DFT-r2SCAN run on Lu2MnS4 (No. 227) finished: unit cell volume (Z = 8) = 1295 Å³
r²SCAN+rVV10 run on C2SO4F4 (No. 14) finished: unit cell volume = 557.9 Å³, number of atoms in the cell = 44, volume per atom = 12.68 Å³
r²SCAN+SOC run on barium zinc tungstate (Ba2ZnWO6) (No. 225) finished: unit cell volume (40 atoms) = 536.4 Å³, volume per atom = 13.41 Å³
PET-OMAD-S (machine-learned potential) run on SnSi4Ge5 (No. 160) finished: unit cell volume (hexagonal axes) = 676.3 Å³, number of formula units Z = 3
DFT-r2SCAN run on Ca4MgTe5 (No. 71) finished: unit cell volume = 625.5 Å³, number of atoms in the cell = 20
PET-OMAD-S (machine-learned potential) run on HfSH2 (R3m) finished: unit cell volume (hexagonal axes) = 127.4 Å³, number of atoms in the cell = 12
r²SCAN+U, at 300 K with vibrations run on zircon-type yttrium chromate(V) finished: unit cell volume = 318.2 Å³, number of atoms in the cell = 24
PBE+U run on Cs3Mn2NiO6 (P1) finished: unit cell volume (Z = 2) = 469.9 Å³
DFT-r2SCAN run on NdCu2Ge2 (I4/mmm) finished: unit cell volume (Z = 2) = 174.4 Å³
DFT-PBE run on K3Au3Sb2 (No. 166) finished: unit cell volume (hexagonal axes) = 762.7 Å³, number of formula units Z = 3, volume per atom = 31.78 Å³
DFT-r2SCAN run on LaHf2N3 (No. 194) finished: unit cell volume = 163.3 Å³, number of atoms in the cell = 12
DFT-HSE06 run on ordered GeMgSeS0.5Te0.5 (No. 8) finished: unit cell volume = 362.8 Å³, number of atoms in the cell = 16
DFT-PBEsol run on Al3GaBi4 (P-43m) finished: unit cell volume (8 atoms) = 256.1 Å³
r²SCAN+rVV10 run on NbPTe3Se (No. 1) finished: unit cell volume = 1842 Å³, number of formula units Z = 12
rev-vdW-DF2 run on ErSI (Pmmn) finished: unit cell volume = 197.9 Å³, number of formula units Z = 2
DFT-r2SCAN run on Tm3Cu4Ge4 (No. 71) finished: unit cell volume (22 atoms) = 371.4 Å³